DFT results

| formula | space group | functional | result |
|---|---|---|---|
| UGa2Br8 | C2/m, #12 | r²SCAN+rVV10 | cell volume V 744.0 Å³; number of atoms in the cell 22; volume per atom 33.82 Å³ |
| wurtzite SiGe | - | DFT (PBE) | unit-cell volume 88.30 Å³; number of formula units Z 2 |
| RaPb2C2O6F2 | R-3m, #166 | r²SCAN+rVV10 | volume of the unit cell (hexagonal axes) 545.6 Å³; number of atoms in the cell 39 |
| Sc4AsS3 | I4/mmm, #139 | DFT (r2SCAN) | unit cell volume (Z = 2) 294.8 Å³ |
| ZnLi2F4 | P4122, #91 | DFT (r2SCAN) | cell volume V (Z = 4) 286.7 Å³ |
| InAs | Cmc21, #36 | hybrid DFT (HSE06) | unit cell volume 227.9 Å³; number of atoms in the cell 8; volume per atom 28.49 Å³ |
| Hg3BeS4 | I-42m, #121 | DFT (r2SCAN) | volume of the conventional unit cell 360.1 Å³; number of formula units Z 2 |
| Pd2Sr3As4 | C2/m, #12 | DFT (r2SCAN) | conventional cell volume 430.7 Å³; number of atoms in the cell 18 |
| ThCr2O4 | I41/a, #88 | hybrid DFT (HSE06) | cell volume (28 atoms) 346.1 Å³ |
| AlMgNi6C2 | P4/mmm, #123 | DFT (PBE) | unit cell volume 109.3 Å³; number of formula units Z 1 |
| ZrI2Cl | Amm2 | HSE06+D3 | cell volume V 610.5 Å³; number of atoms in the cell 16; volume per atom 38.16 Å³ |
| BiAuKCs | Ama2, #40 | r²SCAN+rVV10 | unit-cell volume 624.2 Å³; number of formula units Z 4 |
| Ni2Te3O8 | C2/c | DFT (r2SCAN) | unit cell volume (Z = 4) 732.2 Å³; volume per atom 14.08 Å³ |
| Na2SO3 | P-3, #147 | BEEF-vdW | cell volume V (Z = 2) 165.7 Å³; volume per atom 13.81 Å³ |
| CuPtTa | P-6m2, #187 | r²SCAN+rVV10 | unit-cell volume (3 atoms) 43.88 Å³ |
| MoTi3CN | C2, #5 | DFT (r2SCAN) | cell volume V (Z = 2) 153.3 Å³ |